Simulation summary

Ta₂NbO₇F (110) surface [No. 65], terminated by half a plane of F, with O beneath, from the bulk band edges; r²SCAN; surface electron affinity 5.56 eV
MnPt3Cu [Cmcm]; AM05 (remark: not the ground state); density of states within about 0.2 eV of the Fermi level 0.838 states/eV per atom; spin polarisation near the Fermi level 41.67 %; largest spin moment on one atom 3.581 μB
GePN₃ [No. 4]; HSE06; lattice thermal conductivity in its best direction at 300 K by the Boltzmann equation in HSE06 65.83 W/(m K)
SrPdAgGe₂ [No. 119]; r²SCAN; interband ε2 (3 eV) 11; interband ε2 (5 eV) 6.1
Hf₃RhZn₂ [No. 123]; r²SCAN; reflectance (450 nm) 51 %; reflectance (550 nm) 58 %; reflectance (633 nm) 61 %; reflectance (650 nm) 62 %
Ba2Ni(BO3)2 [R-3m]; r2SCAN+U; electrons per atom (filled shells, O 2p) 5.1; band centre from the valence band top (filled shells, O 2p) -2.52 eV
In in contact with Ga₂AsSb(110); r2SCAN with HSE06 band edges (remark: this method failed a lab check: a barrier's change between two contacts on one III–V crystal; this method failed a lab check: a barrier's change between two nitrides or other such compounds on Si or Ge); electron barrier 0.332 eV; hole barrier 0.0798 eV
cubic YH₂(111) on a rhombohedral Bi₂GeTe₄(0001) substrate; r2SCAN+rVV10 (remark: this method failed a lab check: work of separation); work of separation 1.00 J/m²
CaCoZn11 [C2/m]; r²SCAN; resistivity times mean free path along worst axis 33.7 ×10⁻¹⁶ Ω m²
Y₆NiSn₂ [No. 189], Pb_Sn defect, site fraction 1/6; TM; density of states within about 0.4 eV of the Fermi level 1.327 states/eV per atom
MgTi₂O₄ [No. 88]; r2SCAN+U; mean linear thermal expansion (100 K) 0.6 ppm/K; mean linear thermal expansion (200 K) 3.5 ppm/K; mean linear thermal expansion (300 K) 5.3 ppm/K; mean linear thermal expansion (400 K) 6.2 ppm/K; mean linear thermal expansion (500 K) 6.7 ppm/K; mean linear thermal expansion (700 K) 7.2 ppm/K
Sc₄Pt₇Si₂ [No. 55]; r²SCAN; states at Fermi level with spin-orbit coupling 0.39 per eV per atom; cohesive energy with spin-orbit coupling 5.96 eV/atom
GdI₃·9H₂O [No. 59]; HSE06; theoretical least direct gap 5.34 eV; theoretical band gap with spin-orbit coupling 4.94 eV
La₃Al₂Sn₄ [No. 12]; r²SCAN; shear modulus 20.3 GPa; Young's modulus 54.6 GPa; Poisson ratio 0.34; density 6.31 g/cm³; hydrostatic bulk modulus 56.7 GPa; universal anisotropy index 3.4
Sc₈PdZn₂ [No. 12]; r²SCAN; elastic constant (C11) 102 GPa; elastic constant (C12) 51.4 GPa; elastic constant (C13) 57.7 GPa; elastic constant (C22) 104 GPa; elastic constant (C23) 53.9 GPa; elastic constant (C33) 104 GPa
Cu6TaNbSe8 [F-43m], Se vacancy, site 16e at 0.62 0.62 0.62; DD-RSH-CAM; transition level above valence band (+1/0) 1.05 eV; transition level below conduction band (+1/0) 1.68 eV; transition level above valence band (0/-1) 2.61 eV; transition level below conduction band (0/-1) 0.13 eV
Zr₂CuN [No. 63]; r²SCAN; quadrupole coupling size (N) 0.477 MHz; highest NQR line (N) 0.418 MHz
Mn₂NbV₃O₁₂ [No. 12]; r2SCAN+U; formation energy -2.45 eV per atom
Sr₂CaPd₂ [No. 71]; r²SCAN; electrons per atom (filled shells, Pd 4d) 9.7; band centre from the Fermi level (filled shells, Pd 4d) -2.72 eV
CsLiCl₂ [No. 15]; r2SCAN+rVV10 shifted to the HSE06 gap; onset of direct absorption at 1 per μm 6.74 eV; theoretical onset above band gap 0.07 eV; onset of direct absorption at 10 per μm 7.42 eV; direct absorption at 589 nm 0.00 per μm; efficiency of an ideal solar cell 0.5 μm thick by direct absorption 0.0 %
KCdYF₆ [No. 149]; PET-MAD-S 1.6 (machine-learned potential); bulk modulus 28 GPa
C15H9Cl2NO3 [P-1]; r2SCAN+rVV10; mean Bader basin volume (C) 9.9 Å³; mean Bader basin volume (H) 5.9 Å³; mean Bader basin volume (O) 16.2 Å³; mean Bader basin volume (N) 6.9 Å³; mean Bader basin volume (Cl) 29.8 Å³
Ba2LaBiO6 [C2/m], F on O's site, site 4i at 0.27 0 0.19, in the growth that favours it most; r2SCAN with HSE06 band edges (remark: further charges may be stable); formation energy with Fermi level in mid gap 0.25 eV
Ge3SeS5 [P3m1], on the lattice of Pt3SeS5; r2SCAN+D3(BJ); lowest optical phonon at the zone centre (negative if imaginary) 41.81 cm⁻¹